r²SCAN gives RbLiWO₄ [I4̄] a volume of the conventional unit cell of 261.1 Å³ and a number of formula units Z of 2.
r²SCAN predicts that SrSc₂SiO₆ [P1̄] has a volume of the conventional unit cell of 264.4 Å³ and a number of formula units Z of 2.
HSE predicts that CaNiScO₄ [P2/c] has a volume of the conventional unit cell (Z = 2) of 176.3 Å³.
PET-OMat-S (machine-learned potential) gives Si₃Sb₄ [I4̄3d] a volume of the conventional unit cell (Z = 4) of 773.4 Å³.